Al2Se3 [Cc], (010) surface, ending in AlSe3 over Al by r²SCAN => surface formation energy 0.4 J/m^2